1. tetragonal NbIrCo₂ in P4/mmm, no. 123: PBE unit cell volume 52.36 Å³, number of formula units Z 1, volume per atom 13.09 Å³
2. ZrSiS4 in Cmmm: PW91 unit cell volume 243.1 Å³, number of atoms in the cell 12, volume per atom 20.26 Å³
3. orthorhombic InAu₂Bi in Pmma, no. 51: PBEsol unit cell volume 189.4 Å³, number of formula units Z 2
4. rhombohedral In₆Te in R3̄m, no. 166: PBEsol unit cell volume (hexagonal axes) 1485 Å³, number of formula units Z 6